First-principles data

monoclinic barium bismuthate (C2/m) by RPBE → volume of the unit cell 361.5 Å³, number of formula units Z 4
Pb2SSe (I41/amd) by PBEsol → volume of the unit cell 433.4 Å³, number of atoms in the cell 16
HfPdSc2 (P4/mmm) by r2SCAN → volume of the unit cell 81.86 Å³, number of formula units Z 1, volume per atom 20.47 Å³
Co2NiRu (Cm) by PBEsol → volume of the unit cell 88.91 Å³, number of atoms in the cell 8, volume per atom 11.11 Å³
CuLa2Si (R3m) by PET-OMAD-S (machine-learned potential) (remark: doubtful: it relaxed to a cell whose proportions differ from the given one's by over 8%) → volume of the unit cell (hexagonal axes, 12 atoms) 260.1 Å³
ReS3TeW (P3m1) by PBE+D3(BJ) → volume of the unit cell (Z = 1) 111.7 Å³, volume per atom 18.62 Å³
Al7Co (Pmmm) by PBEsol → volume of the unit cell 117.8 Å³, number of formula units Z 1
N5Si3Y (P2_1) by PBE → volume of the unit cell (18 atoms) 218.7 Å³, volume per atom 12.15 Å³
CaAgBr4 (I4/mcm) by r2SCAN → volume of the unit cell 696.8 Å³, number of formula units Z 4, volume per atom 29.03 Å³
Ag2Ti (I4/mmm) by PET-OMat-S (machine-learned potential) → volume of the unit cell 103.3 Å³, number of formula units Z 2, volume per atom 17.22 Å³
LaLuMgO4 (I4mm) by MACE-MPA-0 (machine-learned potential) → volume of the unit cell (14 atoms) 178.2 Å³, volume per atom 12.73 Å³
La4Cu3ReO12 (P63/mmc) by r2SCAN → volume of the unit cell 603.6 Å³, number of atoms in the cell 40, volume per atom 15.09 Å³
Cu2SiSeS2 (Cmc21) by r2SCAN → volume of the unit cell (24 atoms) 444.5 Å³
In3NbO7 (C222_1) by MACE-MPA-0 (machine-learned potential) → volume of the unit cell (Z = 4) 574.2 Å³
Ca3Cu2Zn9 (Immm) by r2SCAN → volume of the unit cell (28 atoms) 494.2 Å³, volume per atom 17.65 Å³
C4Cr2Hf3N (R3m) by r2SCAN (remark: doubtful) → volume of the unit cell (hexagonal axes, 30 atoms) 333.4 Å³, volume per atom 11.11 Å³